Calculated properties

crystal & symmetry & theory & remark & result \\
\hline
Fe23C6 & Fm-3m & DFT (r2SCAN) & - & magnetic moment 56.75 μB/formula unit \\
HfTa7Nb8C16 & P-1 & DFT (r2SCAN) & - & total spin moment 0.00 μB per formula unit \\
4BS (tetrabasic lead sulphate) & - & hybrid DFT (HSE06) & - & total magnetic moment 0.00 μB/formula unit \\
Ba$_2$CuS$_3$ & No. 174 & PW91 & another spin order may be lower & net moment 0.97 μB/formula unit \\